Calculated properties

DFT-HSE06 predicts that MgCd4O5 (space group I4/m) has a calculated energy gap of 1.34 eV.

DFT-HSE06 gives BiAsO4 (space group I41/a) a calculated energy gap of 4.38 eV.